Simulation summary

crystal & symmetry & method & result \\
\hline
Zn8Ge6IrSbO24 & P-1 & r2SCANh & unit cell volume 380.0 Å³; number of atoms in the cell 40 \\
InCu$_{3}$ & I4/mmm & hybrid DFT (HSE06) & unit cell volume (8 atoms) 114.4 Å³; volume per atom 14.30 Å³ \\
ScTlGeF6 & P312 & DFT (LDA) & unit cell volume (9 atoms) 152.2 Å³ \\
Hg$_{5}$SeTe$_{4}$ & I$\bar{4}$ & PET-OMAD-S (machine-learned potential) & unit cell volume 668.2 Å³; number of formula units Z 2 \\
MnP-type nickel monosilicide & Pnma & DFT (LDA) & unit cell volume (8 atoms) 91.70 Å³ \\
columbite-type nickel(II) niobate & - & r2SCAN+U & unit cell volume (Z = 4) 403.2 Å³ \\
GaYBa$_{2}$Te$_{5}$ & Cmc2$_{1}$ & rVV10 & unit cell volume 1313 Å³; number of formula units Z 4 \\
Sn$_{3}$Ge$_{3}$Si$_{2}$ & Pmm2 & PET-OMat-S (machine-learned potential) & unit cell volume 219.4 Å³; number of formula units Z 1 \\
WMnNi2 & I4/mmm & DFT (r2SCAN) & unit cell volume (8 atoms) 96.88 Å³ \\
pyrite-type osmium(IV) sulfide & - & RPBE & unit cell volume (12 atoms) 184.3 Å³ \\
Ge$_{2}$VSbS$_{5}$ & P3m1 & DFT (LDA) & unit cell volume 170.5 Å³; number of formula units Z 1 \\
K2AgCuO4 & Pmmm & r2SCAN+rVV10 & unit cell volume 116.2 Å³; number of formula units Z 1; volume per atom 14.52 Å³ \\
InSc$_{2}$N$_{3}$ & Immm & DFT (PBEsol) & unit cell volume 140.0 Å³; number of formula units Z 2 \\
ordered Mg$_{0.5}$Zn$_{0.5}$O & C2/m & rigid-ion Morse (force field) & unit cell volume (16 atoms) 148.6 Å³ \\
La$_{5}$NaTe$_{8}$ & I$\bar{4}$ & DFT (PBEsol) & unit cell volume (Z = 2) 868.6 Å³ \\
Co3Ru3Ni2Cu6 & Amm2 & DFT (PBEsol) & unit cell volume (28 atoms) 321.3 Å³ \\
NiCoRuSi$_{6}$ & P3m1 & DFT (PBE) & unit cell volume 124.0 Å³; number of formula units Z 1 \\
IrRuGeSi & P2$_{1}$ & DFT (PBEsol) & unit cell volume 111.4 Å³; number of formula units Z 2 \\
MgCdZn2S4 & Pc & DFT (r2SCAN) & unit cell volume 347.0 Å³; number of formula units Z 2 \\
Ag2HgGeS3Se & Cm & hybrid DFT (HSE06) & unit cell volume (16 atoms) 386.2 Å³; volume per atom 24.14 Å³ \\
Be3Zn3S4Te2 & P3m1 & DFT (PBEsol) & unit cell volume 231.2 Å³; number of atoms in the cell 12; volume per atom 19.27 Å³ \\
Al$_{4}$P$_{3}$Sb & Amm2 & PET-MAD-S 1.6 (machine-learned potential) & unit cell volume 361.8 Å³; number of formula units Z 2 \\
Sn$_{2}$HgCu$_{2}$O$_{4}$ & P2/m & r2SCAN+rVV10 & unit cell volume 160.7 Å³; number of atoms in the cell 9 \\
LaYAsSb & R3m & DFT (r2SCAN) & unit cell volume (hexagonal axes, 12 atoms) 357.2 Å³ \\
O3-potassium chromium disulfide & - & DFT (PBE) & unit cell volume (hexagonal axes, Z = 3) 247.5 Å³; volume per atom 20.63 Å³ \\
Be$_{3}$Zn$_{4}$S$_{6}$Se & R3m & PET-OMat-S (machine-learned potential) & unit cell volume (hexagonal axes, Z = 3) 762.2 Å³ \\
MgGePAs & R3m & PET-OMat-S (machine-learned potential) & unit cell volume (hexagonal axes, Z = 3) 296.4 Å³ \\
Hg$_{2}$SeTe & P3m1 & RPBE & unit cell volume 142.0 Å³; number of formula units Z 1 \\
Cd$_{3}$HgSTe$_{3}$ & R3m & DFT (r2SCAN) & unit cell volume (hexagonal axes) 784.8 Å³; number of atoms in the cell 24 \\
BiNi2TiO6 & C2 & r2SCAN+U+rVV10 & unit cell volume (20 atoms) 242.4 Å³ \\
NaSn$_{6}$Ge$_{24}$MoTe$_{32}$ & R3m & r2SCAN+rVV10 & unit cell volume (hexagonal axes) 5418 Å³; number of atoms in the cell 192 \\
C$_{4}$H$_{14}$F$_{5}$InN$_{2}$ & Ibam & r2SCAN+rVV10 & unit cell volume (Z = 4) 864.2 Å³; volume per atom 8.310 Å³ \\